At the r²SCAN level, Zn(IO3)2 in P21 shows a maximum longitudinal piezoelectric stress coefficient of 1.32 C/m2, a largest longitudinal piezoelectric modulus d of 43.7 pC/N, a max. shear d coefficient of 40.8 pC/N, an absolute hydrostatic piezoelectric constant dh of 37.4 pC/N, a maximum longitudinal piezoelectric voltage coefficient of 436 mV m/N and a maximum thickness-mode electromechanical coupling coefficient k_t² of 40.0 %.
At the r2SCAN+rVV10 and PBEsol+U level, BaFe₂Se₃ in Pm shows a maximum longitudinal piezoelectric stress coefficient of 0.33 C/m2, a largest longitudinal piezoelectric modulus d of 8.4 pC/N, an absolute hydrostatic piezoelectric constant dh of 4.9 pC/N, a maximum thickness-mode electromechanical coupling coefficient k_t² of 0.9 %, a largest thin-film piezoelectric coefficient e31,f of 0.18 C/m2 and an energy harvesting figure of merit in the optimum orientation of 0.2 GPa.
At the r2SCAN+U and HSE06 level, CaLaFeTiO6 in Pc shows a maximum longitudinal piezoelectric stress coefficient of 0.50 C/m2, a largest longitudinal piezoelectric modulus d of 3.1 pC/N, a max. shear d coefficient of 4.5 pC/N, an absolute hydrostatic piezoelectric constant dh of 0.8 pC/N, a maximum longitudinal piezoelectric voltage coefficient of 8.1 mV m/N and a maximum thickness-mode electromechanical coupling coefficient k_t² of 0.2 %.
At the r2SCAN and HSE06 level, Cr₄MgMnSe₈ in F4̄3m shows a maximum longitudinal piezoelectric stress coefficient of 0.11 C/m2, a largest longitudinal piezoelectric modulus d of 1.5 pC/N, a max. shear d coefficient of 2.6 pC/N, an absolute hydrostatic piezoelectric constant dh of 0.0 pC/N, a maximum longitudinal piezoelectric voltage coefficient of 16.1 mV m/N and a maximum thickness-mode electromechanical coupling coefficient k_t² of 0.1 %.
At the r2SCAN+rVV10 and r2SCAN level, BiInSe₃ in R3m shows a maximum longitudinal piezoelectric stress coefficient of 2.29 C/m2, a largest longitudinal piezoelectric modulus d of 76.3 pC/N, a max. shear d coefficient of 147 pC/N, an absolute hydrostatic piezoelectric constant dh of 10.4 pC/N, a maximum longitudinal piezoelectric voltage coefficient of 133 mV m/N and a maximum thickness-mode electromechanical coupling coefficient k_t² of 17.2 %.
According to r2SCAN+rVV10 and r2SCAN, chalcopyrite MgSb₂Sn has a maximum longitudinal piezoelectric stress coefficient of 0.03 C/m2, a largest longitudinal piezoelectric modulus d of 0.5 pC/N, a max. shear d coefficient of 1.7 pC/N, an absolute hydrostatic piezoelectric constant dh of 0.0 pC/N, a maximum longitudinal piezoelectric voltage coefficient of 4.6 mV m/N and a maximum thickness-mode electromechanical coupling coefficient k_t² of 0.0 %.
According to r²SCAN, BaSrCu2Se2F2 in P4mm has a maximum longitudinal piezoelectric stress coefficient of 0.10 C/m2, a largest longitudinal piezoelectric modulus d of 2.1 pC/N, a max. shear d coefficient of 4.5 pC/N, an absolute hydrostatic piezoelectric constant dh of 1.5 pC/N, a maximum longitudinal piezoelectric voltage coefficient of 18.4 mV m/N and a maximum thickness-mode electromechanical coupling coefficient k_t² of 0.1 %.
According to r2SCAN and HSE06, AlGd₃O₆ in Cmc2₁ has a maximum longitudinal piezoelectric stress coefficient of 0.22 C/m2, a largest longitudinal piezoelectric modulus d of 2.3 pC/N, a max. shear d coefficient of 5.6 pC/N, an absolute hydrostatic piezoelectric constant dh of 1.1 pC/N, a maximum longitudinal piezoelectric voltage coefficient of 18.0 mV m/N and a maximum thickness-mode electromechanical coupling coefficient k_t² of 0.2 %.
According to r²SCAN, Mg3Al14O24 in Cm has a maximum longitudinal piezoelectric stress coefficient of 0.23 C/m2, a largest longitudinal piezoelectric modulus d of 0.7 pC/N, a max. shear d coefficient of 1.2 pC/N, an absolute hydrostatic piezoelectric constant dh of 0.4 pC/N, a maximum longitudinal piezoelectric voltage coefficient of 9.8 mV m/N and a maximum thickness-mode electromechanical coupling coefficient k_t² of 0.2 %.
According to r²SCAN, half-Heusler BiNiSc has a maximum longitudinal piezoelectric stress coefficient of 0.14 C/m2, a largest longitudinal piezoelectric modulus d of 1.2 pC/N, a max. shear d coefficient of 2.1 pC/N, an absolute hydrostatic piezoelectric constant dh of 0.0 pC/N, a maximum longitudinal piezoelectric voltage coefficient of 5.7 mV m/N and a maximum thickness-mode electromechanical coupling coefficient k_t² of 0.1 %.
At the r2SCAN+U and HSE06 level, CoO₆RuSr in P312 shows a maximum longitudinal piezoelectric stress coefficient of 0.32 C/m2, a largest longitudinal piezoelectric modulus d of 4.1 pC/N, a max. shear d coefficient of 9.6 pC/N, an absolute hydrostatic piezoelectric constant dh of 0.0 pC/N, a maximum longitudinal piezoelectric voltage coefficient of 29.5 mV m/N and a maximum thickness-mode electromechanical coupling coefficient k_t² of 0.3 %.
According to r2SCAN+rVV10 and r2SCAN, Bi₂Ge₂Te₅ in R3m has a maximum longitudinal piezoelectric stress coefficient of 0.74 C/m2, a largest longitudinal piezoelectric modulus d of 22.1 pC/N, a max. shear d coefficient of 28.1 pC/N, an absolute hydrostatic piezoelectric constant dh of 12.7 pC/N, a maximum longitudinal piezoelectric voltage coefficient of 84.6 mV m/N and a maximum thickness-mode electromechanical coupling coefficient k_t² of 5.2 %.